First-principles data

1. monoclinic Cs3Li2Au3S4 [P2/m]: r²SCAN+rVV10 total magnetization per formula unit 0.00 Bohr magnetons
2. monoclinic BaGa5Si3 [C2/m]: r2SCAN total magnetization per formula unit 0.00 Bohr magnetons
3. tetragonal Ag2Be3S4 [P-4m2]: PBE total magnetization per formula unit 0.00 Bohr magnetons
4. monoclinic In15MoTe8S16 [Cm]: HSEsol (remark: the magnetic order is undecided) total magnetization per formula unit 3.00 Bohr magnetons
5. tetragonal PrMn2Ge2 [I4/mmm]: PBEsol (remark: doubtful: the run may have ended in a false, metastable or unconverged electronic or spin state; other calculations of this phase find no net moment) total magnetization per formula unit 5.69 Bohr magnetons
6. trigonal Y2HgO4 [P-3m1]: r2SCAN total magnetization per formula unit 0.00 Bohr magnetons
7. cubic Pu4BiAs3 [Pm-3m]: PBEsol (remark: another spin order may be lower) total magnetization per formula unit 19.95 Bohr magnetons
8. Co2AuCu [P4/mmm]: r²SCAN-L (remark: another spin order may be lower) total magnetization per formula unit 3.58 Bohr magnetons
9. rhombohedral BiMg2ScO6 [R3]: PBEsol total magnetization per formula unit 0.00 Bohr magnetons
10. VTaO4 [R-3m]: r2SCAN (remark: another spin order may be lower) total magnetization per formula unit 2.00 Bohr magnetons
11. tetragonal Lu2RhAu3In2 [P-4m2]: r2SCAN total magnetization per formula unit 0.00 Bohr magnetons
12. tetragonal CoPdNi2 [P4/mmm]: LDA total magnetization per formula unit 3.42 Bohr magnetons